compound & symmetry & system & method & remark & result \\
\hline
Co1 La7 Pt4 & Cm & - & DFT-r2SCAN & - & La 5d contribution to N(E$_{F}$) in states per eV per La atom 0.80; La 4f contribution to N(E$_{F}$) in states per eV per La atom 0.087; Co 3d contribution to N(E$_{F}$) in states per eV per Co atom 0.22; Pt 5d contribution to N(E$_{F}$) in states per eV per Pt atom 0.073 \\
A15 Mo$_{3}$Ga & Pm-3n & - & vdW-DF2 & - & density of electronic states g(E) within roughly 0.4 eV on either side of the Fermi level 0.457 states/eV per atom \\
Ag2 S6 Ti2 Zr1 & P-31m & - & DFT-r2SCAN & - & N(E$_{F}$) 0.45 per eV per atom \\
YVO4 & Cmcm & - & DFT-r2SCAN & - & average Bader volume of Y 12.8 Å³; average Bader volume of V 7.6 Å³; average Bader volume of O 17.1 Å³ \\
B2 Mn1 O6 Zr1 & R-3 & (01-12) slab, outermost layer a half layer of O, subsurface a half layer of B$_{2}$O$_{2}$, a half layer of O and MnZr, from the bulk band edges & DFT-HSE06 & - & valence band maximum below the vacuum level 7.6 eV \\
amorphous Si$_{0.61}$Ca$_{0.39}$O$_{0.723}$N$_{0.591}$ & - & - & r²SCAN+rVV10 & a learned potential made the glass & mass density 2.894 g/cm³; Young's modulus 113.703 GPa; average cation coordination 4.799; mean bond distance 2.064 Å; formation energy relative to the pure elements -2.299 eV atom⁻¹ \\
LaTiIr & P4/nmm & - & DFT-r2SCAN & - & bulk modulus K 102 GPa \\
MgZr2N & R-3m & - & DFT-PBEsol & - & volume 18 Å³/atom \\
Cd1 Cu2 S2 Si1 Te2 & Fmm2 & Cd vacancy defect, under the most favorable growth conditions for the defect & r²SCAN with HSE06 band edges & - & formation energy E$_{f}$ of the defect with charge 0 for a Fermi level at the top of the valence band 1.28 eV; formation energy E$_{f}$ of the defect with charge -1 for a Fermi level at the top of the valence band 1.33 eV; formation energy E$_{f}$ of the defect with charge -2 for a Fermi level at the top of the valence band 1.54 eV \\
Si4 Ti5 & P4$_{1}$2$_{1}$2 & (302) slab & DFT-r2SCAN & - & E$_{surf}$ 2.1 J/m² \\
As2 Ba1 In1 O8 & C2/m & - & DFT-r2SCAN & - & Ba 5d contribution to N(E$_{F}$) in states per eV per Ba atom 0.015; In 5s contribution to N(E$_{F}$) in states per eV per In atom 0.001; In 5p contribution to N(E$_{F}$) in states per eV per In atom 0.007; As 4s contribution to N(E$_{F}$) in states per eV per As atom 0.00; As 4p contribution to N(E$_{F}$) in states per eV per As atom 0.007; O 2p contribution to N(E$_{F}$) in states per eV per O atom 0.53 \\
ordered Sn$_{0.5}$Si$_{0.5}$O$_{2}$ & Cmmm & +2% [001] uniaxial strain & DFT-r2SCAN & - & volume 10 Å³/atom \\
Ag1 Mg2 Sr1 & Cmcm & - & DFT-r2SCAN & - & lightness in the CIE L*a*b* color space 84; CIELAB a* (+ red, − green) -2; CIE b* -9; C* value in CIELAB color space 10 \\
C1 O1 Se1 & R3m & (10-10)-plane biaxial strain: +1.5% & rVV10 & doubtful & average electron effective mass 1.30 m_e \\
C12 Ge6 Ta9 Ti4 V5 & P3m1 & - & DFT-r2SCAN & the magnetic order is undecided & net spin moment 0.1 Bohr magnetons per atom \\
ordered TiSe$_{0.5}$S$_{1.5}$ & R-3m & - & r²SCAN+rVV10 & - & real dielectric function ε$_{1}$(633 nm) 3.1; imaginary dielectric function ε$_{2}$(633 nm) 16 \\